First-principles data

r2SCAN+rVV10 run on Na₂YScTe₄ [P2/m] finished: average Bader volume of Na = 10.0 Å³, average Bader volume of Y = 16.1 Å³, average Bader volume of Sc = 12.1 Å³, average Bader volume of Te = 47.6 Å³
r2SCAN+U run on WₓRh₁₋ₓO₂ (x = 0.5) [P4₂/mnm], random-alloy phase finished: mixing energy = -113.8 meV/atom, interaction parameter of mixing Ω_mix = -1.365 eV per shared site, net spin magnetic moment per atom = 0.20 μB per atom, ρ_calc = 8.82 g/cm^3, relative excess volume V^E/V_Vegard = -0.2 %
r2SCAN+rVV10 run on C₁₇H₁₁N₃O₃ [P2₁] finished: n(N 2p) per atom summed over filled states = 3.3, occupied N 2p band centre relative to the VBM = -4.23 eV
PBEsol+DMFT at 600 K with a fixed double counting run on Co₂ZnSi [Fm3̄m], double counting: fixed, bands: pbesol, kelvin: 600 finished: magnetic-ion character at the poorer band edge in DMFT, set to 0 if gapless or if a wide band determines the gap = 0.00 %